First-principles data

BaAg₂Bi₂ (P2₁/m) | GGA-PBEsol | cell volume 282.0 Å³ | number of formula units Z 2
RbKSe (Pnma) | r2SCAN meta-GGA | cell volume (12 atoms) 433.8 Å³ | volume per atom 36.15 Å³